Calculated properties

compound & space group & system & functional & cleavage energy Ecl [meV/Å^2] & tensile surface stress τ averaged over in-plane directions [N/m] \\
\hline
C15H10AgN5O4 & P21 & (001) surface plane, terminated by H (out of CH), with H, C, C (out of CH) and H beneath & r2SCAN+rVV10 & 17.0 & 0.0 \\
As3Ge2Si & C2/m & (20-1) surface plane, As-terminated, with As and As beneath & r2SCAN+rVV10 & 19.7 & 0.4 \\